DFT results

Compound & Symmetry & Functional & η$_{PV}$ (405 nm laser illumination) [%] & Fill factor under 405 nm laser illumination [%] & Short-circuit current per unit incident power under 405 nm laser illumination [mA/W] & Open-circuit voltage under 405 nm laser illumination [V] \\
\hline
rutile SnO2 & P42/mnm & a photovoltaic cell's simulation (drift-diffusion, with HSE06's gap and AMSET on r²SCAN's bands) & 2.5 & 61 & 19 & 2.15 \\